Computed values

Compound & Symmetry & Case & Theory & Donor level below the CBM (HSE06) [eV] & Deepest defect transition level measured from the nearer of the VBM and CBM (HSE06) [eV] \\
\hline
AuCsNa2S2 & Pnnm & Y_Na defect & the study of a defect in HSE06 (with r²SCAN+rVV10's lattice and size correction) & 1.07 & 1.07 \\